{"compound": "ZrNbN", "space_group": "P4/mmm", "system": "spin-orbit: if heavy", "method": "isotropic Eliashberg theory in r2SCAN", "isotropic Eliashberg Tc [K]": 4.9}